Simulation summary

DFT (PBEsol) gives ordered Hf0.5Zr0.5Zn (space group No. 99) a volume of the unit cell (4 atoms) of 71.18 Å³.
DFT (r2SCAN) predicts that Sc2Cr3Si4 (space group Pnma) has a unit cell volume (36 atoms) of 526.7 Å³.
DFT (r2SCAN) predicts that rock-salt SrS (space group No. 225) has a volume of the unit cell of 221.1 Å³ and a number of formula units Z of 4.
DFT (PBEsol) gives Ga7N5P2 (space group I-4m2) a cell volume of 378.5 Å³, a number of formula units Z of 2 and a volume per atom of 13.52 Å³.